Calculated properties

PET-OMat-S+D3(BJ) (machine-learned potential) gives ZrMo2Se8 (P-3m1, No. 164) a unit cell volume (11 atoms) of 300.7 Å³ and a volume per atom of 27.34 Å³.
rev-vdW-DF2 predicts that In2IClBr4 (P1, No. 1) has a unit cell volume of 263.7 Å³, a number of atoms in the cell of 8 and a volume per atom of 32.97 Å³.
r2SCAN meta-GGA gives Li6Os8Ir7 (P-3m1, No. 164) a unit cell volume of 289.2 Å³ and a number of atoms in the cell of 21.
r2SCAN meta-GGA gives NiAs-type TiSb a unit cell volume of 88.28 Å³ and a number of atoms in the cell of 4.
r2SCAN meta-GGA gives Li3Bi (P6/mmm, No. 191) a unit cell volume of 114.9 Å³, a number of formula units Z of 1 and a volume per atom of 28.72 Å³.
r2SCAN meta-GGA predicts that FeBe2 (Fd-3m, No. 227) has a unit cell volume (Z = 8) of 207.8 Å³ and a volume per atom of 8.660 Å³.
GGA-PBEsol gives Ti4Cr4C3N (I4mm, No. 107) a unit cell volume (24 atoms) of 251.4 Å³.
TM predicts that Fr2CuAgTiS4 (C222, No. 21) has a unit cell volume of 473.0 Å³ and a number of atoms in the cell of 18.